{"compound": "orthorhombic VInMg2N4", "space_group": "Pmn2_1", "method": "r²SCAN", "wavenumber ν̃ of the most intense IR line [cm-1]": 653, "IR intensity of the most intense mode [km/mol]": 2863, "ΣI_IR [km/mol]": 9369, "wavenumber of the highest-lying longitudinal polar phonon [cm-1]": 841}